First-principles data

1. carborundum (Cmmm, no. 65): GFN1-xTB (tight binding) conventional cell volume (Z = 4) 122.6 Å³
2. CdZnSe2O6 (P21/c, no. 14): DFT-LDA conventional cell volume 233.5 Å³, number of formula units Z 2
3. rock-salt ScN (Fm-3m): optB86b-vdW conventional cell volume (Z = 4) 90.64 Å³, volume per atom 11.33 Å³
4. Sc4S3 (R-3m): r²SCAN conventional cell volume (hexagonal axes, 21 atoms) 399.8 Å³
5. cerium orthophosphate (P21/c, no. 14): r2SCAN+U conventional cell volume 302.9 Å³, number of formula units Z 4
6. Zn5Mg2Se7 (R3m, no. 160): GGA-PBEsol conventional cell volume (hexagonal axes) 982.1 Å³, number of atoms in the cell 42
7. tantalum heminitride (P-31m, no. 162): PET-OMat-S (machine-learned potential) conventional cell volume 121.4 Å³, number of atoms in the cell 9, volume per atom 13.48 Å³
8. FeCo (P-6m2, no. 187): MACE-MPA-0 (machine-learned potential) conventional cell volume (Z = 1) 23.17 Å³
9. AlC3NH8Cl2 (P-1, no. 2): r2SCAN+rVV10 conventional cell volume (30 atoms) 333.0 Å³
10. Pt3Te4 (P-3m1): r2SCAN+rVV10 conventional cell volume (7 atoms) 172.9 Å³, volume per atom 24.70 Å³
11. Be2Ni3Si4 (Imm2, no. 44): r²SCAN conventional cell volume (18 atoms) 218.9 Å³, volume per atom 12.16 Å³
12. Al2AsP (P3m1, no. 156): PET-OMAD-S (machine-learned potential) conventional cell volume (4 atoms) 86.54 Å³